Computed values

- cubic ZnCo2O4 (zinc cobaltite) (Fd-3m, No. 227): HSE06 electronic part of the relative permittivity (εel) 5.26, optical refractive index 2.29, refractive index anisotropy (Δn) 0.000, reflectance in the transparent region below the gap 0.154, αel 9.20 Å³ per formula unit
- orthorhombic C4H7ClN2Na2O4S (Imma, No. 74): r²SCAN and r²SCAN+rVV10 electronic part of the relative permittivity (εel) 2.77, ionic dielectric constant 2.17, optical refractive index 1.66, refractive index anisotropy (Δn) 0.322, reflectance in the transparent region below the gap 0.062, αel 20.8 Å³ per formula unit
- tetragonal Zr3Ni4Sb2As2 (I-42m, No. 121): r2SCAN electronic part of the relative permittivity (εel) 18.2, ionic dielectric constant 3.73, optical refractive index 4.26, refractive index anisotropy (Δn) 0.140, reflectance in the transparent region below the gap 0.385, αel 42.0 Å³ per formula unit
- cubic Ra2LuPaO6 (Fm-3m, No. 225): PBE0 electronic part of the relative permittivity (εel) 3.94, wavenumber of the lowest optical phonon at the Γ point -82 cm-1, wavenumber of the highest vibrational mode at the Brillouin zone center with TO–LO splitting 774 cm-1
- B2AsP (P-4m2): HSE06 electronic part of the relative permittivity (εel) 8.67, optical refractive index 2.94, refractive index anisotropy (Δn) 0.007, reflectance in the transparent region below the gap 0.243, αel 8.68 Å³ per formula unit
- monoclinic CuMnGaS3 (Cm, No. 8): r²SCAN and HSE06 electronic part of the relative permittivity (εel) 5.94, ionic dielectric constant 2.52, optical refractive index 2.44, refractive index anisotropy (Δn) 0.038, reflectance in the transparent region below the gap 0.175, αel 17.4 Å³ per formula unit
- trigonal In2AlF9 (P321, No. 150): r2SCAN electronic part of the relative permittivity (εel) 1.97, ionic dielectric constant 3.52, optical refractive index 1.41, refractive index anisotropy (Δn) 0.004, reflectance in the transparent region below the gap 0.028, αel 10.8 Å³ per formula unit
- tetragonal Rb2Ba6Sb5HO (I4/mcm, No. 140): r²SCAN and r²SCAN+rVV10 electronic part of the relative permittivity (εel) 7.00, ionic dielectric constant 7.53, optical refractive index 2.65, refractive index anisotropy (Δn) 0.301, reflectance in the transparent region below the gap 0.204, αel 86.9 Å³ per formula unit
- orthorhombic CuAlTeS (I212121, No. 24): r2SCAN electronic part of the relative permittivity (εel) 7.40, ionic dielectric constant 2.02, optical refractive index 2.72, refractive index anisotropy (Δn) 0.025, reflectance in the transparent region below the gap 0.214, αel 14.7 Å³ per formula unit
- orthorhombic TlGeS2 (Pnma, No. 62): HSE06 electronic part of the relative permittivity (εel) 6.88, optical refractive index 2.62, refractive index anisotropy (Δn) 0.066, reflectance in the transparent region below the gap 0.201, αel 16.0 Å³ per formula unit
- MnInAlSe4 (I-4): r²SCAN+rVV10 and HSE06 electronic part of the relative permittivity (εel) 5.75, ionic dielectric constant 2.85, optical refractive index 2.40, refractive index anisotropy (Δn) 0.005, reflectance in the transparent region below the gap 0.169, αel 27.1 Å³ per formula unit
- cubic SrGd2O4 (Fd-3m, No. 227): r²SCAN and HSE06 electronic part of the relative permittivity (εel) 3.42, ionic dielectric constant 11.5, optical refractive index 1.85, refractive index anisotropy (Δn) 0.000, reflectance in the transparent region below the gap 0.089, αel 13.0 Å³ per formula unit
- orthorhombic Cs2Se (caesium selenide) (Pnma, No. 62): HSE06 electronic part of the relative permittivity (εel) 3.77, optical refractive index 1.94, refractive index anisotropy (Δn) 0.031, reflectance in the transparent region below the gap 0.102, αel 14.7 Å³ per formula unit
- trigonal ZnCoTeO6 (P-31c, No. 163): HSE06 electronic part of the relative permittivity (εel) 5.36, optical refractive index 2.32, refractive index anisotropy (Δn) 0.444, reflectance in the transparent region below the gap 0.157, αel 13.4 Å³ per formula unit
- rhombohedral InTe (indium(II) telluride) (R-3m, No. 166): r²SCAN and r²SCAN+rVV10 electronic part of the relative permittivity (εel) 8.51, ionic dielectric constant 2.22, optical refractive index 2.92, refractive index anisotropy (Δn) 0.073, reflectance in the transparent region below the gap 0.240, αel 12.3 Å³ per formula unit
- Na4BeAlSi4O12Cl (I-4): HSE06 electronic part of the relative permittivity (εel) 2.20, optical refractive index 1.48, refractive index anisotropy (Δn) 0.003, reflectance in the transparent region below the gap 0.038, αel 22.5 Å³ per formula unit; vs measured: refractive index = 1.495 (tugtupite, at 589 nm), size of the birefringence = 0.006 (tugtupite, natural mineral)
- trigonal LaYO2(CN2) (P3m1, No. 156): r2SCAN electronic part of the relative permittivity (εel) 3.90, ionic dielectric constant 8.48, optical refractive index 1.98, refractive index anisotropy (Δn) 0.289, reflectance in the transparent region below the gap 0.107, αel 12.6 Å³ per formula unit
- high-pressure cubic palladium difluoride: HSE06 electronic part of the relative permittivity (εel) 3.54, optical refractive index 1.88, refractive index anisotropy (Δn) 0.000, reflectance in the transparent region below the gap 0.093, αel 4.14 Å³ per formula unit
- cubic Mg2Si (dimagnesium silicide) (Fm-3m, No. 225), single point on the r2SCAN geometry: PBEsol (remark: on the structure from r²SCAN) electronic part of the relative permittivity (εel) 15.6; vs measured: electronic permittivity = 13.3
- In4P6N12S (Cm): r2SCAN electronic part of the relative permittivity (εel) 5.52, ionic dielectric constant 8.65, optical refractive index 2.35, refractive index anisotropy (Δn) 0.090, reflectance in the transparent region below the gap 0.162, αel 44.6 Å³ per formula unit
- trigonal LaHfSbO6 (P312, No. 149): r2SCAN electronic part of the relative permittivity (εel) 3.81, ionic dielectric constant 12.9, optical refractive index 1.95, refractive index anisotropy (Δn) 0.121, reflectance in the transparent region below the gap 0.104, αel 15.0 Å³ per formula unit
- orthorhombic K2Zn2Be2Si3O11 (Imma, No. 74): r2SCAN electronic part of the relative permittivity (εel) 2.69, ionic dielectric constant 4.35, optical refractive index 1.64, refractive index anisotropy (Δn) 0.016, reflectance in the transparent region below the gap 0.059, αel 21.0 Å³ per formula unit
- Dy2S3 (Pnma): HSE06 electronic part of the relative permittivity (εel) 6.89, optical refractive index 2.62, refractive index anisotropy (Δn) 0.076, reflectance in the transparent region below the gap 0.201, αel 17.0 Å³ per formula unit; vs measured: Dy2S3 (γ, Th3P4-defect structure, I-43d): electronic permittivity = 7.8
- triclinic RhV3S6 (P-1, No. 2): r²SCAN+U and PBEsol+U electronic part of the relative permittivity (εel) 24.4, ionic dielectric constant 4.45, optical refractive index 4.94, refractive index anisotropy (Δn) 0.823, reflectance in the transparent region below the gap 0.440, αel 36.4 Å³ per formula unit
- orthorhombic K2CdAu4S4 (Ibam, No. 72): r2SCAN electronic part of the relative permittivity (εel) 5.33, ionic dielectric constant 3.98, optical refractive index 2.31, refractive index anisotropy (Δn) 0.296, reflectance in the transparent region below the gap 0.156, αel 38.8 Å³ per formula unit
- monoclinic RbHf2Br9 (P2/c, No. 13): HSE06 electronic part of the relative permittivity (εel) 3.45, optical refractive index 1.86, refractive index anisotropy (Δn) 0.044, reflectance in the transparent region below the gap 0.090, αel 41.6 Å³ per formula unit
- triclinic BaVF6 (P-1, No. 2): HSE06 electronic part of the relative permittivity (εel) 2.51, optical refractive index 1.58, refractive index anisotropy (Δn) 0.044, reflectance in the transparent region below the gap 0.051, αel 8.87 Å³ per formula unit
- AuAsO4 (I-4): r2SCAN electronic part of the relative permittivity (εel) 4.63, ionic dielectric constant 2.17, optical refractive index 2.15, refractive index anisotropy (Δn) 0.508, reflectance in the transparent region below the gap 0.133, αel 10.6 Å³ per formula unit
- tetragonal Ba7SrTi8O24 (I4mm, No. 107): HSE06 electronic part of the relative permittivity (εel) 4.99, optical refractive index 2.23, refractive index anisotropy (Δn) 0.098, reflectance in the transparent region below the gap 0.145, αel 70.0 Å³ per formula unit
- orthorhombic SrAl2(PO4)2F2 (P212121, No. 19): r2SCAN electronic part of the relative permittivity (εel) 2.55, ionic dielectric constant 5.37, optical refractive index 1.60, refractive index anisotropy (Δn) 0.029, reflectance in the transparent region below the gap 0.053, αel 13.9 Å³ per formula unit
- ullmannite-type BiIrSe: r2SCAN electronic part of the relative permittivity (εel) 20.9, ionic dielectric constant 6.55, optical refractive index 4.57, refractive index anisotropy (Δn) 0.000, reflectance in the transparent region below the gap 0.411, αel 13.2 Å³ per formula unit
- monoclinic NaNiZr2F11 (C2/m, No. 12): r²SCAN+U and HSE06 (remark: has imaginary modes) electronic part of the relative permittivity (εel) 2.16, optical refractive index 1.47, refractive index anisotropy (Δn) 0.013, reflectance in the transparent region below the gap 0.036, αel 14.1 Å³ per formula unit, ωLO,max 684 cm-1